First-principles data

Q: What does r2SCAN+rVV10 give for I4/mcm Fe2B(211) on Pm-3m HoTl(100)?
A: The W_sep is 3.77 J/m2, the smallest cross-interface atomic separation is 2.60 Å and the contact potential V_c is 1.27 eV.

Q: What does r2SCAN+rVV10 give for tetragonal ZnGa2Se4(100) deposited on cubic GaP(100)?
A: The W_sep is 1.01 J/m2, the smallest cross-interface atomic separation is 2.32 Å and the interfacial dipole energy is 0.997 eV.

Task: estimate the r2SCAN+rVV10 result for cubic Pt(110) deposited on tetragonal Hf5Te4(110).
Answer: W_sep 3.34 J/m2, smallest cross-interface atomic separation 2.56 Å and contact potential V_c 1.96 eV

Q: What does r2SCAN+rVV10 give for cubic Na(110) deposited on tetragonal RuO2(100), fit 2?
A: The W_sep is 2.00 J/m2, the smallest cross-interface atomic separation is 2.20 Å and the contact potential V_c is -2.89 eV.

Q: What does r2SCAN+rVV10 give for orthorhombic Co2Si(001) deposited on cubic LaSn3(100)?
A: The W_sep is 2.58 J/m2, the smallest cross-interface atomic separation is 2.48 Å and the contact potential V_c is 0.19 eV.

Q: What does r2SCAN+rVV10 give for trigonal CaI2(0001) deposited on rhombohedral Sr2NI(0001), fit 2?
A: The W_sep is 0.123 J/m2, the smallest cross-interface atomic separation is 4.10 Å and the interfacial dipole energy is -0.00590 eV.

Task: estimate the r2SCAN+rVV10 result for P-3m1 Ta2C(01-11) on Pnma NaMgF3(001) (remark: this method failed a lab check: work of separation).
Answer: W_sep 0.98 J/m2

Q: What does r2SCAN+rVV10 give for cubic La(111) deposited on trigonal Sb2Te(0001)?
A: The W_sep is 2.07 J/m2, the smallest cross-interface atomic separation is 3.03 Å and the contact potential V_c is -1.02 eV.

Q: What does r2SCAN+rVV10 give for cubic NiSi2(110) deposited on tetragonal Ba4As2O(001) (remark: this method failed a lab check: work of separation)?
A: The W_sep is 0.855 J/m2.

Q: What does r2SCAN+rVV10 give for cubic Li(100) deposited on cubic Ni3Si(100), fit 2?
A: The W_sep is 2.74 J/m2, the smallest cross-interface atomic separation is 2.40 Å and the contact potential V_c is -1.94 eV.

Task: estimate the r2SCAN+rVV10 result for cubic ScB12(100) deposited on orthorhombic BiGaO3(001) (remark: this method failed a lab check: work of separation).
Answer: W_sep 1.74 J/m2

Q: What does r2SCAN+rVV10 give for P21/m HfSe3(001) on Cmc21 Si2N2O(110)?
A: The W_sep is 0.25 J/m2, the smallest cross-interface atomic separation is 1.82 Å and the interfacial dipole energy is -0.82 eV.

Task: estimate the r2SCAN+rVV10 result for orthorhombic Sr3P4(110) deposited on orthorhombic CaZrO3(010).
Answer: W_sep 1.19 J/m2, smallest cross-interface atomic separation 2.40 Å and interfacial dipole energy -0.08 eV

Q: What does r2SCAN+rVV10 give for tetragonal BaNb7O9(001) deposited on hexagonal AuSn(10-11)?
A: The W_sep is 1.10 J/m2, the smallest cross-interface atomic separation is 2.20 Å and the contact potential V_c is -3.43 eV.

Q: What does r2SCAN+rVV10 give for triclinic HfZrO4(101) [baddeleyite (-101)] deposited on hexagonal BN(0001)?
A: The W_sep is 0.445 J/m2, the smallest cross-interface atomic separation is 1.54 Å and the interfacial dipole energy is -0.170 eV.

Task: estimate the r2SCAN+rVV10 result for Fddd TiGe2(010) on P-6m2 WN(0001).
Answer: W_sep 4.74 J/m2, smallest cross-interface atomic separation 2.53 Å and contact potential V_c -0.59 eV

Task: estimate the r2SCAN+rVV10 result for tetragonal AgGaTe2(101) deposited on tetragonal AgAlTe2(101), fit 2.
Answer: W_sep 0.92 J/m2, min. cross-interface atomic distance 2.62 Å and dipole at the interface -0.16 eV

Task: estimate the r2SCAN+rVV10 result for Fd-3m C(100) on Fm-3m KI(100).
Answer: W_sep 0.365 J/m2, smallest cross-interface atomic separation 3.38 Å and interfacial dipole energy 0.675 eV

Task: estimate the r2SCAN+rVV10 result for cubic Pt(111) deposited on orthorhombic BaSiO3(001), fit 2 (remark: this method failed a lab check: work of separation).
Answer: W_sep 0.882 J/m2

Task: estimate the r2SCAN+rVV10 result for cubic Al(110) deposited on rhombohedral Ag3AsS3(11-20) (remark: this method failed a lab check: work of separation).
Answer: W_sep 1.24 J/m2

Q: What does r2SCAN+rVV10 give for cubic Au(111) deposited on orthorhombic ZnAs(010), fit 2 (remark: this method failed a lab check: work of separation)?
A: The W_sep is 1.51 J/m2.

Task: estimate the r2SCAN+rVV10 result for cubic Nb3Pt(111) deposited on trigonal CaMg2As2(0001) (remark: this method failed a lab check: work of separation).
Answer: W_sep 2.49 J/m2

Q: What does r2SCAN+rVV10 give for hexagonal NbN(10-10) deposited on orthorhombic SrZrO3(101), fit 3 (remark: this method failed a lab check: work of separation)?
A: The W_sep is 1.83 J/m2.

Q: What does r2SCAN+rVV10 give for Fm-3m Cu(111) on Fm-3m ScN(100), fit 2 (remark: this method failed a lab check: work of separation)?
A: The W_sep is 1.58 J/m2.